Simulation summary

Q: What does r2SCAN + SOC give for conduction-band electrons in tetragonal VN (vanadium(III) nitride) [I41md, #109] (remark: The undoped crystal's own electrons and holes change the coefficient by 10 μV/K or more up to 10¹⁹ per cm³ at 300 K, up to 10²⁰ at 600 K and up to 10²¹ at 900 K, and the second set's often at heavier doping and lower temperature too. Those values, of which some even have their sign reversed, hang on the gap, and on giving electrons and holes the same relaxation time. r2SCAN usually makes a gap too narrow. HSE06 gives these bands a gap of 0.34 eV)?
A: The S at carrier concentration 1e+18 cm⁻³ and T = 900 K is 33 uV/K, the S at carrier concentration 1e+19 cm⁻³ and T = 900 K is 27 uV/K, the S at carrier concentration 1e+20 cm⁻³ and T = 900 K is -38 uV/K and the S at carrier concentration 1e+21 cm⁻³ and T = 900 K is -194 uV/K.

Task: estimate the r2SCAN+rVV10 result for monoclinic TeSe2 [C2, #5].
Answer: electron effective mass at 25° from [101] 0.10 m_e, electron effective mass at 5° from [10−1] 0.21 m_e and electron effective mass along [010] 0.24 m_e

Q: What does DFT-r2SCAN give for Y3Mg3IrZn2 [P-62m]?
A: The Y 4d projected DOS at the Fermi level (states/eV per Y atom) is 1.82, the Ir 5d projected DOS at the Fermi level (states/eV per Ir atom) is 0.46 and the Zn 3d projected DOS at the Fermi level (states/eV per Zn atom) is 0.016.

Q: What does DFT-PBEsol give for tetragonal HfIn2Tl [I-4m2, #119]?
A: The minimum optical phonon frequency ω_min at the Γ point (imaginary modes negative) is 52.34 cm-1.

Task: estimate the MN15 result for cubic KLi2P [Fm-3m, #225].
Answer: mean atomic volume 18.3 Å^3/atom

Task: estimate the DFT-PBEsol result for trigonal ordered Cd0.125Zn0.875Te [P3m1, #156].
Answer: calculated direct gap E_g,dir 0.967 eV

Q: What does DFT-r2SCAN give for orthorhombic Mg2ZnO3 [Cmc21, #36]?
A: The magnetic moment per atom is 0.00 Bohr magnetons per atom.

Task: estimate the r2SCAN+U result for triclinic MnFe(BO3)2 [P-1, #2].
Answer: spontaneous magnetization 0.13 T

Q: What does DFT-r2SCAN give for orthorhombic Li2Ba3Si2 [Pbcm, #57]?
A: The effective mass of holes in the c direction is 0.54 m_e, the m_h* (∥ b) is 1.2 m_e and the m*_h,a is 2.8 m_e.

Q: What does DFT-HSE06 give for Bi on Ge's site in amorphous GeO2 (mean over sites) (remark: this method missed its lab check; a learned potential made the glass)?
A: The vertical trap level above the valence band edge for q = +1 → 0 is 3.31 eV, the vertical trap depth below the conduction band edge for q = +1 → 0 is 1.93 eV, the vertical trap level above the valence band edge for q = 0 → +1 is 0.45 eV, the vertical trap depth below the conduction band edge for q = 0 → +1 is 4.77 eV, the vertical trap level above the valence band edge for q = 0 → -1 is 3.77 eV and the vertical trap depth below the conduction band edge for q = 0 → -1 is 1.45 eV.

Q: What does DFT-r2SCAN give for Sc4PtC2 [Cmcm]?
A: The Sc 3d projected DOS at the Fermi level (states/eV per Sc atom) is 0.70, the Pt 5d projected DOS at the Fermi level (states/eV per Pt atom) is 0.13 and the C 2p projected DOS at the Fermi level (states/eV per C atom) is 0.19.

Q: What does DFT-HSE06 give for RbPuF4 [Pnma]?
A: The calculated minimum direct band gap is 3.69 eV.

Q: What does AM05 give for triclinic ordered CdAs1.25P0.75 [P1, #1] (remark: doubtful: it includes the strain energy of another functional's geometry)?
A: The E_mix (ref. CdP2 and CdAs2, both Pna21) is 24.51 meV per atom.

Q: What does r2SCAN+U give for LiAgCo2F8 [Cmmm]?
A: The energy above the convex hull is 33 meV per atom and the crystal density is 4.38 g/cc.

Q: What does GW (G0W0@HSE06) give for trigonal LaPtAsO6 [P312, #149]?
A: The calculated E_gap is 5.06 eV.

Q: What does DFT-r2SCAN give for orthorhombic TiTaNb14 [Cmmm, #65]?
A: The nearest-neighbour spacing d(Nb–Nb) is 2.82 angstrom, the first-neighbor distance r(Ta–Nb) is 2.86 angstrom and the first-neighbor distance r(Ti–Nb) is 2.86 angstrom.